Simulation summary

AlN(0001)–NbIr$_3$ interface
functional: r²SCAN
interfacial energy: 2.54 J/m²

film of In(101) on tungsten carbide-type TaN(10$\bar{1}$0)
functional: r2SCAN+rVV10
interface separation energy: 1.24 J/m²
adhesion energy W$_{ad}$ (capped at twice the metal's surface energy): 1.03 J/m²
θ$_c$: 0 deg
equilibrium interfacial distance d$_0$: 2.34 Å

wurtzite ZnTe [P63mc]
functional: HSE06
min. optical phonon freq. at Γ (imag. as negative): 42.92 cm⁻¹

Cu3MnSe2S2 [Cmm2]
functional: r²SCAN
square root of the a-axis mean-square displacement of Cu at 298 K: 0.124 Å
b-axis RMS displacement of Cu at 298 K: 0.127 Å
Cu c-axis RMS displacement at 298 K: 0.126 Å
square root of the a-axis mean-square displacement of Mn at 298 K: 0.095 Å
b-axis RMS displacement of Mn at 298 K: 0.097 Å
Mn c-axis RMS displacement at 298 K: 0.096 Å

potassium aluminum arsenide K$_3$AlAs$_2$ [P$\bar{1}$]
functional: r2SCAN+rVV10
m$_e$* (DOS): 0.25 mₑ
N$_c$ at 300 K: 3.2e+18 per cm³
energy offset of the second conduction band from the first: 0.63 eV
m$_h$*: 4.6 mₑ
valence-band density-of-states effective mass: 6.0 mₑ
effective density of states in the valence band at 300 K: 3.6e+20 per cm³

ZnSn(BO$_3$)$_2$ [R$\bar{3}$]
functional: r²SCAN
shear modulus: 77.5 GPa
E-modulus: 202 GPa
Poisson ratio (ν): 0.30
theoretical density: 5.20 g cm⁻³
bulk modulus: 163 GPa
Ranganathan–Ostoja-Starzewski anisotropy index: 0.95

MnCl2·2H2O [C2/m]
functional: r2SCAN+U+rVV10 and HSE06
remark: has imaginary modes
ε$_s$: 7.3

BaZnMoF7 [P21/c]
functional: r2SCAN+U
number of electrons in occupied 2p states per F atom: 5.7
occupied F 2p band center relative to the valence band maximum: -4.16 eV

strontium hafnium antimonide Sr$_4$HfSb$_4$ [P$\bar{4}$3n]
functional: r2SCAN+rVV10
theoretical density: 5.12 g cm⁻³
signed distance to the hull of all other phases (positive above): 18 meV atom⁻¹
E$_{coh}$ per atom: 3.96 eV/atom

palladium indium boride Pd$_6$In$_2$B [Fm$\bar{3}$m]
functional: r²SCAN
volume: 15.1 Å3/atom

Mg$_4$AuBi intermetallic [Pmc2$_1$]
functional: r²SCAN
volume: 22.5 Å3/atom

nickel tin fluoride NiSnF$_4$ [P$\bar{1}$]
functional: r2SCAN+U
E$_{form}$: -2.34 eV/atom